First-principles data

YOF in P2₁/c by r2SCAN → linear thermal expansion coefficient α_a at 300 K 2.7 10⁻⁶/K, linear thermal expansion coefficient α_b at 300 K 8.2 10⁻⁶/K, c-axis CTE at 300 K 7.2 10⁻⁶/K
YAB (YAl₃(BO₃)₄) in R32 by r2SCAN → linear thermal expansion coefficient α_a at 300 K 1.5 10⁻⁶/K, linear thermal expansion coefficient α_b at 300 K 1.5 10⁻⁶/K, c-axis CTE at 300 K 9.8 10⁻⁶/K; vs experimental value: linear thermal expansion coefficient = 12.5 10⁻⁶/K (single crystal, along c)
α-GaAsO₄ by r2SCAN → linear thermal expansion coefficient α_a at 300 K 13.2 10⁻⁶/K, linear thermal expansion coefficient α_b at 300 K 13.2 10⁻⁶/K, c-axis CTE at 300 K 0.7 10⁻⁶/K
Zr5Al3C in P63/mcm by r2SCAN → linear thermal expansion coefficient α_a at 300 K 4.0 10⁻⁶/K, linear thermal expansion coefficient α_b at 300 K 4.0 10⁻⁶/K, c-axis CTE at 300 K 12.3 10⁻⁶/K
PdTe₂ in P-3m1 by r2SCAN+rVV10 → linear thermal expansion coefficient α_a at 300 K 9.9 10⁻⁶/K, linear thermal expansion coefficient α_b at 300 K 9.9 10⁻⁶/K, c-axis CTE at 300 K 18.6 10⁻⁶/K; vs experimental value: linear thermal expansion coefficient = 12 10⁻⁶/K (Cd(OH)2 (C6) type, along a, 293 to 847 K, high-temperature X-ray diffraction), linear thermal expansion coefficient = 30 10⁻⁶/K (Cd(OH)2 (C6) type, along c, 293 to 557 K, high-temperature X-ray diffraction)